Calculated properties

Within DFT-LDA, Ta4NbBi (space group #38) (remark: doubtful: it includes the strain energy of another functional's geometry) is found to have an energy of mixing ΔE_mix (reference states: Nb5Bi and Ta5Bi, both in space group Cmmm) of 5.310 meV per atom.
Within r2SCAN+rVV10, CaNi3Zn2 (space group #191) is found to have a shear modulus μ of 61 GPa and an E of 157 GPa.
Within DFT (r2SCAN), Mn5Ir (space group Cmmm) is found to have a single-crystal elastic constant C44 of 100 GPa, a single-crystal elastic constant C55 of 104 GPa and a single-crystal elastic constant C66 of 125 GPa.
Cu3PO4 (space group #121) was studied in HSE06 with spin–orbit coupling, where its intrinsic carrier concentration n_i at T = 900 K equals 9.2e+16 cm⁻³.
Within DFT (r2SCAN), Na4Ce3ThS8 (space group #166) is found to have a nearest-neighbour Th–S distance of 2.82 Å, a nearest-neighbour Ce–S distance of 2.87 Å and a nearest-neighbour Na–S distance of 2.94 Å.
Within DFT-LDA, Hf3ZrNi4Ga2BiSb (space group #5) is found to have a computed VBM–CBM gap of 0.50 eV.
ZrNi2Ag3 (space group #191) was studied in DFT-LDA, where its electronic DOS in a window of about ±0.2 eV centered on the Fermi energy equals 0.659 states/eV per atom.
Within r2SCAN+U, Sr2Ca2CuCo3O12 (space group #6) is found to have a DOS(E_F) of 0.21 per eV per atom.